Calculated properties

| Compound | Space group | System | Method | Remark | Result |
|---|---|---|---|---|---|
| Zn4O3S | I-42m | 300 K | DFT-r2SCAN | - | lattice heat conductivity 23 W/m-K; isotopically pure κ_ph 24 W/m-K; lattice thermal conductivity at a crystallite size of 100 nm 9.8 W/m-K; phononic thermal diffusivity 8.9 mm²/s; volumetric heat capacity at constant volume 2.58 MJ/(m³ K); heat-capacity-weighted anharmonic linewidth (% of frequency) 1.3 |
| PtRu3Y2 | R-3m | - | DFT-r2SCAN | - | ε_2 at 0.5 eV excluding the intraband (Drude) term 61; ε_2 at 0.75 eV excluding the intraband (Drude) term 62; ε_2 at 1 eV excluding the intraband (Drude) term 65; ε_2 at 1.25 eV excluding the intraband (Drude) term 58; ε_2 at 1.5 eV excluding the intraband (Drude) term 55; ε_2 at 2 eV excluding the intraband (Drude) term 34 |
| ZrSSe/PtSeS bilayer | - | - | r²SCAN+rVV10 | - | E_b 14.38 meV/Å²; interlayer distance 3.339 Å; interface dipole Δ -0.01 eV |
| MgO2 | Pa-3 | holes | r²SCAN + spin-orbit coupling | - | thermopower at 600 K for a doping level of 1e+18 cm⁻³ 845 μV/K; thermopower at 600 K for a doping level of 1e+19 cm⁻³ 646 μV/K; thermopower at 600 K for a doping level of 1e+20 cm⁻³ 448 μV/K; thermopower at 600 K for a doping level of 1e+21 cm⁻³ 252 μV/K |
| HfTe3 | P21/m | - | r²SCAN+rVV10 | - | energy of exfoliation 24.0 meV/Å² |
| BaSeBr | Immm | - | optPBE-vdW | - | lowest zone-center optical phonon frequency (negative if imaginary) 43.85 cm-1 |
| Th5Ge4As | I4/m | - | DFT-r2SCAN | - | zz component of the Ge electric-field-gradient tensor in its principal axis system -0.76 ×10²¹ V/m²; quadrupole asymmetry parameter for germanium 0.10; Ge NQCC (absolute value) 3.59 MHz; Ge NQR frequency ν_NQR (highest line) 0.598 MHz; zz component of the As electric-field-gradient tensor in its principal axis system -1.03 ×10²¹ V/m²; quadrupole asymmetry parameter for arsenic 0.00 |
| SnZrNa2Se4 | P2/m | - | r²SCAN+rVV10 | - | average QTAIM atomic volume of Na 9.6 Å³; average QTAIM atomic volume of Zr 14.1 Å³; average QTAIM atomic volume of Sn 21.6 Å³; average QTAIM atomic volume of Se 35.2 Å³ |
| Ga3In3Y2 | Pmmm | - | DFT-r2SCAN | - | nearest-neighbour bond length d(In–Ga) 3.08 Å; nearest-neighbour bond length d(Y–Ga) 3.08 Å; NN In–In separation 3.11 Å |
| MoGa2MnO6 | C2/c | - | r²SCAN+U shifted to the HSE06 gap | - | index of refraction along b at a wavelength of 589 nm 2.08; RI at 589 nm (vibration direction 28° from a) 2.12; n(589 nm) at 37° from c 2.56 |
| Co4IrS8 | C2/m | - | DFT-r2SCAN | - | nearest-neighbour bond length d(Co–S) 2.19 Å; nearest-neighbour bond length d(Ir–S) 2.38 Å |
| amorphous TiO2 | - | F on O's site, mean over sites | DFT-HSE06 | this method failed its lab check; a learned potential made the glass; the carrier often lies away from the defect | (0/-1) charge transition level above the VBM 3.59 eV; (0/-1) charge transition level below the CBM 0.65 eV; (+1/-1) charge transition level above the VBM 3.59 eV; (+1/-1) charge transition level below the CBM 0.65 eV |